DFT results

Ba6IrO8 (Fm-3m) by r2SCAN meta-GGA -> unit-cell volume 1220 Å³, number of formula units Z 4, volume per atom 20.34 Å³
BaSrYTaO<sub>6</sub> (I-4, tetragonal) by r2SCAN meta-GGA -> unit-cell volume (Z = 2) 292.7 Å³
CsRbAu<sub>2</sub>O<sub>2</sub> (Immm, orthorhombic) by DFT (PBEsol) -> unit-cell volume 597.3 Å³, number of formula units Z 4
defect chalcopyrite CdGa<sub>2</sub>Te<sub>4</sub> by r2SCAN meta-GGA -> unit-cell volume (Z = 2) 459.5 Å³
Ga<sub>2</sub>SnSiS<sub>6</sub> (Fdd2, orthorhombic) by r2SCAN+rVV10 -> unit-cell volume 3720 Å³, number of atoms in the cell 160
ordered In<sub>1.5</sub>Ga<sub>0.5</sub>S<sub>3</sub> (P1, triclinic) by HSE06 hybrid DFT -> unit-cell volume (10 atoms) 260.7 Å³
TiTaOs<sub>2</sub> (P4/mmm, tetragonal) by DFT (PBE) -> unit-cell volume 61.92 Å³, number of atoms in the cell 4
Ca2AcPd (Pnma) by r2SCAN meta-GGA -> unit-cell volume 540.2 Å³, number of atoms in the cell 16
TaNbS<sub>5</sub> (Pm, monoclinic) by r2SCAN meta-GGA -> unit-cell volume (7 atoms) 172.3 Å³, volume per atom 24.62 Å³
Ti<sub>2</sub>CoNiSi<sub>2</sub> (Pmn2<sub>1</sub>, orthorhombic) by DFT (PBE) -> unit-cell volume 157.4 Å³, number of atoms in the cell 12
CdO (P6<sub>3</sub>/m, hexagonal) by PET-OMAD-S (machine-learned potential) -> unit-cell volume 233.4 Å³, number of formula units Z 6
InGaPAs (Pmn2<sub>1</sub>, orthorhombic) by r2SCAN meta-GGA -> unit-cell volume 193.5 Å³, number of atoms in the cell 8, volume per atom 24.19 Å³
TiSn<sub>23</sub>Ge<sub>8</sub>Te<sub>32</sub> (Cm, monoclinic) by r2SCAN+rVV10 -> unit-cell volume 3954 Å³, number of formula units Z 2, volume per atom 30.89 Å³
KNaZn3O4 (Cm) by r2SCAN meta-GGA -> unit-cell volume 240.4 Å³, number of atoms in the cell 18, volume per atom 13.36 Å³
SrPd<sub>3</sub>O<sub>4</sub> (Pm-3n, cubic) by r2SCAN meta-GGA -> unit-cell volume 199.7 Å³, number of atoms in the cell 16, volume per atom 12.48 Å³
calcite-type ZnCO<sub>3</sub> by DFT (PBE) -> unit-cell volume (hexagonal axes, 30 atoms) 293.4 Å³